First-principles data

Crystal	Space group	Method	Result
Ge2Ni2Np	I4/mmm	DFT (PBEsol)	unit cell volume 155.0 Å³; number of atoms in the cell 10
Ir3NiGa2	P-3m1	DFT (r2SCAN)	unit cell volume (6 atoms) 80.28 Å³; volume per atom 13.38 Å³
F5HP2	P1	r²SCAN+D4	unit cell volume (8 atoms) 122.6 Å³
WC-type AsTa	-	DFT (PBE)	unit cell volume (2 atoms) 35.25 Å³; volume per atom 17.62 Å³
FeO4Sb	Pnc2	r²SCAN+U	unit cell volume 130.9 Å³; number of atoms in the cell 12
Bi2CdS4	C2/m	hybrid DFT (HSE06)	unit cell volume (Z = 4) 714.8 Å³
LiAg4Zn4	I4/mmm	DFT (r2SCAN)	unit cell volume 275.9 Å³; number of formula units Z 2
GaIn2N5Sc2	R3m	DFT (PBEsol)	unit cell volume (hexagonal axes) 341.6 Å³; number of atoms in the cell 30
Ga2LaN5Sc2	R-3m	DFT (PBEsol)	unit cell volume (hexagonal axes) 349.0 Å³; number of atoms in the cell 30; volume per atom 11.63 Å³
Ge2SSe	P21/m	rev-vdW-DF2	unit cell volume (8 atoms) 177.7 Å³; volume per atom 22.21 Å³
MnO4Sb	I41md	r²SCAN+U	unit cell volume 263.0 Å³; number of atoms in the cell 24
In3NPAs	P3m1	DFT-LDA	unit cell volume 133.7 Å³; number of atoms in the cell 6; volume per atom 22.29 Å³
Ag7In	Fm-3m	hybrid DFT (HSE06)	unit cell volume 581.0 Å³; number of formula units Z 4
RhW	P4/mmm	RPBE	unit cell volume 30.29 Å³; number of formula units Z 1
Cs2O2Pb	P-1	DFT (r2SCAN)	unit cell volume 577.3 Å³; number of formula units Z 4
H2O2Sr	Pnma	vdW-DF3-opt2	unit cell volume (Z = 4) 229.8 Å³; volume per atom 11.49 Å³